Computed values

Within r2SCAN, AlGaIrNi [P4mm] is found to have a ΔE_hull of 101 meV atom⁻¹, a cohesive energy of 5.17 eV atom⁻¹, an electronic density of states at the Fermi level N(E_F) of 0.35 per eV per atom, a band-structure Sommerfeld coefficient γ_band of 3.36 mJ/(mol K²), a crystal density of 11.31 g/cm3 and a formation energy with SOC of -0.603 eV atom⁻¹.
BaSr2Pd [Pnna] was studied in r2SCAN, where its ΔE_hull equals 15 meV atom⁻¹, its cohesive energy equals 2.78 eV atom⁻¹, its electronic density of states at the Fermi level N(E_F) equals 0.44 per eV per atom, its band-structure Sommerfeld coefficient γ_band equals 4.16 mJ/(mol K²) and its crystal density equals 3.74 g/cm3.
Within r2SCAN, Y2Rh3Al5 [Cmc21] is found to have a ΔE_hull of 104 meV atom⁻¹, a cohesive energy of 5.10 eV atom⁻¹, an electronic density of states at the Fermi level N(E_F) of 0.48 per eV per atom, a band-structure Sommerfeld coefficient γ_band of 11.4 mJ/(mol K²) and a crystal density of 5.84 g/cm3.
Within r2SCAN, Ag₃Au₄Pt [I4/mmm] is found to have a ΔE_hull of 18 meV atom⁻¹, a cohesive energy of 3.55 eV atom⁻¹, an electronic density of states at the Fermi level N(E_F) of 0.28 per eV per atom, a band-structure Sommerfeld coefficient γ_band of 5.36 mJ/(mol K²), a crystal density of 15.88 g/cm3 and a formation energy with SOC of -0.046 eV atom⁻¹.
GaNi₆Pt₅ [Immm] was studied in r2SCAN, where its ΔE_hull equals 36 meV atom⁻¹, its cohesive energy equals 5.12 eV atom⁻¹, its electronic density of states at the Fermi level N(E_F) equals 1.07 per eV per atom, its band-structure Sommerfeld coefficient γ_band equals 30.4 mJ/(mol K²), its crystal density equals 14.94 g/cm3 and its formation energy with SOC equals -0.187 eV atom⁻¹.
Within r2SCAN, Ag₅Ca₂Ga₂ [P4/mmm] is found to have a ΔE_hull of 81 meV atom⁻¹, a cohesive energy of 2.92 eV atom⁻¹, an electronic density of states at the Fermi level N(E_F) of 0.45 per eV per atom, a band-structure Sommerfeld coefficient γ_band of 9.54 mJ/(mol K²) and a crystal density of 6.83 g/cm3.
Within r2SCAN, Ag₄Ca₂Ga₃Sn [P-4m2] is found to have a ΔE_hull of 98 meV atom⁻¹, a cohesive energy of 3.02 eV atom⁻¹, an electronic density of states at the Fermi level N(E_F) of 0.43 per eV per atom, a band-structure Sommerfeld coefficient γ_band of 10.1 mJ/(mol K²), a crystal density of 6.48 g/cm3 and a formation energy with SOC of -0.277 eV atom⁻¹.
AlInSrZn₂ [I4mm] was studied in r2SCAN, where its ΔE_hull equals 78 meV atom⁻¹, its cohesive energy equals 2.45 eV atom⁻¹, its electronic density of states at the Fermi level N(E_F) equals 0.35 per eV per atom, its band-structure Sommerfeld coefficient γ_band equals 4.10 mJ/(mol K²) and its crystal density equals 5.31 g/cm3.
Within r2SCAN, Ca2LaAg4 [Immm] is found to have a ΔE_hull of 26 meV atom⁻¹, a cohesive energy of 3.08 eV atom⁻¹, an electronic density of states at the Fermi level N(E_F) of 0.59 per eV per atom, a band-structure Sommerfeld coefficient γ_band of 9.73 mJ/(mol K²) and a crystal density of 5.91 g/cm3.
Within r2SCAN, B₄LaMn [Pbam] is found to have a ΔE_hull of 97 meV atom⁻¹, a cohesive energy of 5.77 eV atom⁻¹, an electronic density of states at the Fermi level N(E_F) of 0.24 per eV per atom, a band-structure Sommerfeld coefficient γ_band of 3.48 mJ/(mol K²) and a crystal density of 5.96 g/cm3.
Al₆Ge₂Ni [P-62m] was studied in r2SCAN, where its ΔE_hull equals 80 meV atom⁻¹, its cohesive energy equals 3.88 eV atom⁻¹, its electronic density of states at the Fermi level N(E_F) equals 0.38 per eV per atom, its band-structure Sommerfeld coefficient γ_band equals 7.92 mJ/(mol K²) and its crystal density equals 4.25 g/cm3.
Cr₂MnV₈ [C2/m] was studied in r2SCAN, where its ΔE_hull equals 16 meV atom⁻¹, its cohesive energy equals 4.35 eV atom⁻¹, its electronic density of states at the Fermi level N(E_F) equals 0.88 per eV per atom, its band-structure Sommerfeld coefficient γ_band equals 22.7 mJ/(mol K²) and its crystal density equals 6.73 g/cm3.
Within r2SCAN, Hf₃Ir₂Rh [P4/mmm] is found to have a ΔE_hull of 105 meV atom⁻¹, a cohesive energy of 7.39 eV atom⁻¹, an electronic density of states at the Fermi level N(E_F) of 0.64 per eV per atom, a band-structure Sommerfeld coefficient γ_band of 9.12 mJ/(mol K²), a crystal density of 16.34 g/cm3 and a formation energy with SOC of -0.933 eV atom⁻¹.
Within r2SCAN, CoCuS₄Ti [Imma] is found to have a ΔE_hull of 32 meV atom⁻¹, a cohesive energy of 4.49 eV atom⁻¹, an electronic density of states at the Fermi level N(E_F) of 0.03 per eV per atom, a band-structure Sommerfeld coefficient γ_band of 0.56 mJ/(mol K²) and a crystal density of 4.29 g/cm3.
Mg2Pt9Sn [P4/mmm] was studied in r2SCAN, where its ΔE_hull equals 3 meV atom⁻¹, its cohesive energy equals 5.37 eV atom⁻¹, its electronic density of states at the Fermi level N(E_F) equals 0.74 per eV per atom, its band-structure Sommerfeld coefficient γ_band equals 21.0 mJ/(mol K²), its crystal density equals 17.13 g/cm3 and its formation energy with SOC equals -0.515 eV atom⁻¹.
Within r2SCAN+rVV10, Ba2SrZn2Ge2 [R-3m] is found to have a ΔE_hull of 61 meV atom⁻¹, a cohesive energy of 3.08 eV atom⁻¹, an electronic density of states at the Fermi level N(E_F) of 0.41 per eV per atom, a band-structure Sommerfeld coefficient γ_band of 6.72 mJ/(mol K²) and a crystal density of 4.80 g/cm3.
AgCl₆LiRh [P-31c] was studied in r2SCAN, where its ΔE_hull equals 36 meV atom⁻¹, its cohesive energy equals 2.96 eV atom⁻¹, its electronic density of states at the Fermi level N(E_F) equals 0.45 per eV per atom, its band-structure Sommerfeld coefficient γ_band equals 9.63 mJ/(mol K²) and its crystal density equals 3.76 g/cm3.
Within r2SCAN, GePd₂Pr [Pnma] is found to have a ΔE_hull of 0.0 meV atom⁻¹, an electronic density of states at the Fermi level N(E_F) of 0.40 per eV per atom, a band-structure Sommerfeld coefficient γ_band of 3.80 mJ/(mol K²) and a crystal density of 9.10 g/cm3.
Sr12Au6N [R-3] was studied in r2SCAN, where its ΔE_hull equals 39 meV atom⁻¹, its cohesive energy equals 3.09 eV atom⁻¹, its electronic density of states at the Fermi level N(E_F) equals 0.52 per eV per atom, its band-structure Sommerfeld coefficient γ_band equals 23.2 mJ/(mol K²), its crystal density equals 5.57 g/cm3 and its formation energy with SOC equals -0.623 eV atom⁻¹.
Within r2SCAN, AlAu₂Hf₂InPd₂ [P-4m2] is found to have a ΔE_hull of 89 meV atom⁻¹, a cohesive energy of 4.86 eV atom⁻¹, an electronic density of states at the Fermi level N(E_F) of 0.41 per eV per atom, a band-structure Sommerfeld coefficient γ_band of 7.68 mJ/(mol K²), a crystal density of 13.01 g/cm3 and a formation energy with SOC of -0.653 eV atom⁻¹.
Within r2SCAN, BaCa2LaAu [P4/mmm] is found to have a ΔE_hull of 83 meV atom⁻¹, a cohesive energy of 3.03 eV atom⁻¹, an electronic density of states at the Fermi level N(E_F) of 1.05 per eV per atom, a band-structure Sommerfeld coefficient γ_band of 12.35 mJ/(mol K²), a crystal density of 4.42 g/cm3 and a formation energy with SOC of -0.325 eV atom⁻¹.
Within r2SCAN, Gd₃Li₄Si₄ [Immm] is found to have a ΔE_hull of 6 meV atom⁻¹, a cohesive energy of 3.94 eV atom⁻¹, an electronic density of states at the Fermi level N(E_F) of 0.20 per eV per atom, a band-structure Sommerfeld coefficient γ_band of 5.2 mJ/(mol K²) and a crystal density of 4.93 g/cm3.
Ag₃MnSe₄Tl [P-43m] was studied in r2SCAN+rVV10, where its ΔE_hull equals 126 meV atom⁻¹, its cohesive energy equals 3.15 eV atom⁻¹, its electronic density of states at the Fermi level N(E_F) equals 0.42 per eV per atom, its band-structure Sommerfeld coefficient γ_band equals 9.00 mJ/(mol K²), its crystal density equals 6.14 g/cm3 and its formation energy with SOC equals -0.231 eV atom⁻¹.
Sc4CoNi2Cu [R-3m] was studied in r2SCAN, where its ΔE_hull equals 12 meV atom⁻¹, its cohesive energy equals 4.63 eV atom⁻¹, its electronic density of states at the Fermi level N(E_F) equals 0.51 per eV per atom, its band-structure Sommerfeld coefficient γ_band equals 9.52 mJ/(mol K²) and its crystal density equals 5.47 g/cm3.
CaGa₇Pd₅ [Imm2] was studied in r2SCAN, where its ΔE_hull equals 76 meV atom⁻¹, its cohesive energy equals 3.85 eV atom⁻¹, its electronic density of states at the Fermi level N(E_F) equals 0.36 per eV per atom, its band-structure Sommerfeld coefficient γ_band equals 11.2 mJ/(mol K²) and its crystal density equals 8.24 g/cm3.
Ce₃NaRb₄Te₈ [R-3m] was studied in r2SCAN+rVV10, where its ΔE_hull equals 54 meV atom⁻¹, its cohesive energy equals 3.78 eV atom⁻¹, its electronic density of states at the Fermi level N(E_F) equals 0.70 per eV per atom, its band-structure Sommerfeld coefficient γ_band equals 26.4 mJ/(mol K²), its crystal density equals 4.86 g/cm3 and its formation energy with SOC equals -1.436 eV atom⁻¹.
Within r2SCAN, NbRh₂Sc [P4/mmm] is found to have a ΔE_hull of 82 meV atom⁻¹, a cohesive energy of 6.02 eV atom⁻¹, an electronic density of states at the Fermi level N(E_F) of 0.76 per eV per atom, a band-structure Sommerfeld coefficient γ_band of 7.16 mJ/(mol K²) and a crystal density of 8.88 g/cm3.
Within r2SCAN, Mo₄Ru [C2/m] is found to have a ΔE_hull of 99 meV atom⁻¹, a cohesive energy of 5.68 eV atom⁻¹, an electronic density of states at the Fermi level N(E_F) of 0.62 per eV per atom, a band-structure Sommerfeld coefficient γ_band of 7.30 mJ/(mol K²) and a crystal density of 10.55 g/cm3.
Within r2SCAN, GdPtCrO6 [P-31c] is found to have a ΔE_hull of 135 meV atom⁻¹, a cohesive energy of 5.32 eV atom⁻¹, an electronic density of states at the Fermi level N(E_F) of 0.34 per eV per atom, a band-structure Sommerfeld coefficient γ_band of 7.11 mJ/(mol K²), a crystal density of 7.59 g/cm3 and a formation energy with SOC of -1.973 eV atom⁻¹.
Within r2SCAN+rVV10, CoLa₂SbZn [P4/mmm] is found to have a ΔE_hull of 150 meV atom⁻¹, a cohesive energy of 4.19 eV atom⁻¹, an electronic density of states at the Fermi level N(E_F) of 0.32 per eV per atom, a band-structure Sommerfeld coefficient γ_band of 3.75 mJ/(mol K²), a crystal density of 6.97 g/cm3 and a formation energy with SOC of -0.600 eV atom⁻¹.
Within r2SCAN, BiPt₁₀Y [Pmmm] is found to have a ΔE_hull of 48 meV atom⁻¹, a cohesive energy of 5.64 eV atom⁻¹, an electronic density of states at the Fermi level N(E_F) of 0.68 per eV per atom, a band-structure Sommerfeld coefficient γ_band of 19.2 mJ/(mol K²), a crystal density of 17.12 g/cm3 and a formation energy with SOC of -0.321 eV atom⁻¹.
Within r2SCAN, AsNZr₂ [P6₃/mmc] is found to have a ΔE_hull of 106 meV atom⁻¹, a cohesive energy of 6.30 eV atom⁻¹, an electronic density of states at the Fermi level N(E_F) of 0.17 per eV per atom, a band-structure Sommerfeld coefficient γ_band of 1.60 mJ/(mol K²) and a crystal density of 7.11 g/cm3.